orthorhombic Ti₂Ru (No. 63)
functional: r2SCAN meta-GGA
unscreened Drude plasma frequency ħω_p: 3.99 eV
lowest bare plasma energy over all polarisations: 3.58 eV
lowest plasmon frequency: 10.14 eV
percentage of solar radiation absorbed by an opaque slab: 42 %
light transmittance τv of a 10 nm layer: 14 %
spectral width of the indefinite-permittivity range: 0.00 eV

monoclinic Sr₂Ca₃Pt₂ (No. 12)
functional: r2SCAN meta-GGA
modulus of elasticity in shear: 15.3 GPa
E: 39.3 GPa
Poisson ratio (ν): 0.28
ρ: 5.19 g/cm^3
bulk modulus: 28.4 GPa
A^U: 1.4

amorphous Ga₁₅Ge₉As₂₀Te₅₆ (at.%)
functional: r2SCAN+rVV10
remark: a learned potential made the glass; this method failed its lab check; its conductivities tend to be low
thermal conductivity at 600 K from Allen-Feldman theory: 0.133 W m⁻¹ K⁻¹

C11H20PPd (P-1)
functional: r2SCAN+rVV10
energy above the convex hull: 128 meV per atom
cohesive energy Ec: 4.33 eV per atom
ρ: 1.73 g/cm^3

chalcopyrite copper gallium telluride, uniaxially strained by +3% along [110], zero transverse strain
functional: r2SCAN meta-GGA
softest optical mode frequency at q = 0 (negative if unstable): 60.65 cm-1

ZnMnAsO (P4/nmm), spins parallel
functional: SOGGA
magnetic moment per atom: 1.05 μB/atom

rhombohedral AgNiSe₂ (No. 166)
functional: r2SCAN meta-GGA
bulk modulus: 82 GPa

Nb6MoPt (Pm-3)
functional: r2SCAN meta-GGA
Nb 4d projected DOS at the Fermi level (states/eV per Nb atom): 0.96
Mo 4d projected DOS at the Fermi level (states/eV per Mo atom): 0.84
Pt 5d projected DOS at the Fermi level (states/eV per Pt atom): 0.42

Y4PtAl3 (Pmm2)
functional: r2SCAN meta-GGA
remark: the magnetic order is undecided
magnetic moment per atom: 0.05 μB/atom

Cu2MgSnTe4 (I-42m), Zn on Cu's site, in the growth that favours it most
functional: r2SCAN+rVV10 with HSE06 band edges
formation energy with the Fermi level at midgap: 0.39 eV

orthorhombic CsLiCdTeSe (No. 20)
functional: DFT (PBEsol)
mean high-frequency relative permittivity: 5.713
mean long-wavelength refractive index: 2.390

SrZnF4 (I41/a)
functional: r2SCAN meta-GGA
remark: without LO-TO splitting
highest-frequency Γ mode without LO–TO splitting: 479 cm-1